Pt3TeSe5 (P31m) / rev-vdW-DF2 / unit cell volume (9 atoms): 192.6 Å³ / volume per atom: 21.40 Å³
YSb3O9 (Cmcm) / r2SCAN meta-GGA / cell volume: 659.4 Å³ / number of atoms in the cell: 52
SrMg6InGa (P4mm) / PET-OMat-S (machine-learned potential) / cell volume (9 atoms): 225.2 Å³
MoRu (Pm-3m) / DFT (PBEsol) / cell volume: 29.13 Å³ / number of atoms in the cell: 2 / volume per atom: 14.56 Å³
LaAg3Sc2O6 (P6_3/mcm) / r2SCAN meta-GGA / volume of the unit cell (24 atoms): 372.0 Å³
Ru4RhAl5 (P4/mmm) / r2SCAN-L / unit cell volume (Z = 1): 133.7 Å³ / volume per atom: 13.37 Å³
Co7Ni2 (P-31m) / PET-OMat-S (machine-learned potential) / cell volume V: 97.35 Å³ / number of formula units Z: 1
TaVN2 (Pmm2) / PET-OMAD-S (machine-learned potential) / cell volume (4 atoms): 38.32 Å³
Co3Al2Fe (P-3m1) / PET-OMat-S (machine-learned potential) / unit-cell volume: 69.43 Å³ / number of formula units Z: 1
Zr3IrRh2Zn3 (P-62m) / MACE-MPA-0 (machine-learned potential) / unit-cell volume (9 atoms): 155.0 Å³
TlBeF3 (Pnma) / r2SCAN+rVV10 / unit cell volume: 295.6 Å³ / number of formula units Z: 4
SiP (P-3m1) / rev-vdW-DF2 / volume of the unit cell: 82.18 Å³ / number of formula units Z: 2
AcH2 (Fm-3m) / r2SCAN+rVV10 / unit cell volume: 205.0 Å³ / number of atoms in the cell: 12
Na4In4As3P (P1) / DFT (PBEsol) / cell volume: 313.3 Å³ / number of atoms in the cell: 12
TeSe (Fm-3m) / PET-OMAD-S (machine-learned potential) / cell volume V (Z = 4): 208.7 Å³ / volume per atom: 26.09 Å³
BaAuGe (P2_13) / r2SCAN meta-GGA / cell volume (Z = 4): 334.3 Å³
AuCuFe2Sb2 (P-4m2) / MACE-MPA-0 (machine-learned potential) / unit cell volume: 102.2 Å³ / number of formula units Z: 1
fluorite-type SrCl2 / DFT (PBE) / cell volume V: 349.4 Å³ / number of formula units Z: 4
AuCdAl (P4/nmm) / r2SCAN meta-GGA / unit cell volume: 122.1 Å³ / number of formula units Z: 2 / volume per atom: 20.35 Å³
Ba8SrAg2 (C2/m) / r2SCAN meta-GGA / unit cell volume (22 atoms): 1234 Å³ / volume per atom: 56.08 Å³
InGaSe3 (R32) / DFT-LDA / unit cell volume (hexagonal axes, Z = 6): 688.6 Å³ / volume per atom: 22.95 Å³
MgCu4P2 (P4_2/mnm) / r2SCAN meta-GGA / unit cell volume (Z = 2): 189.0 Å³
ZrTi2Pd5 (P4/mmm) / EAM (force field) (remark: doubtful: it relaxed to a cell whose proportions differ from the given one's by over 8%) / unit cell volume: 135.9 Å³ / number of formula units Z: 1
PtPd3 (I4/mmm) / DFT-LDA / cell volume: 113.8 Å³ / number of atoms in the cell: 8
MgSO4 (F-43m) / r2SCAN meta-GGA / cell volume V (24 atoms): 475.2 Å³
SrCa3Fe4Sn12 (Pm-3n) / r2SCAN meta-GGA / cell volume: 937.2 Å³ / number of atoms in the cell: 40
Ba3CaMg2 (P4/mmm) / MACE-MPA-0 (machine-learned potential) / conventional cell volume: 266.3 Å³ / number of formula units Z: 1 / volume per atom: 44.38 Å³
SiO2 (I4/m) / r2SCAN meta-GGA / unit cell volume (Z = 20): 1168 Å³
LaScPtNiZn4 (Amm2) / r2SCAN+rVV10 / volume of the unit cell: 281.5 Å³ / number of atoms in the cell: 16 / volume per atom: 17.59 Å³
TaNbP2 (Cm) / DFT (PBE) / unit cell volume (16 atoms): 255.7 Å³ / volume per atom: 15.98 Å³
HfSi (Cmmm) / DFT (PBE) / cell volume V: 70.88 Å³ / number of formula units Z: 2
Co3NiSi8 (Pm-3m) / r2SCAN meta-GGA / unit cell volume: 150.8 Å³ / number of formula units Z: 1 / volume per atom: 12.57 Å³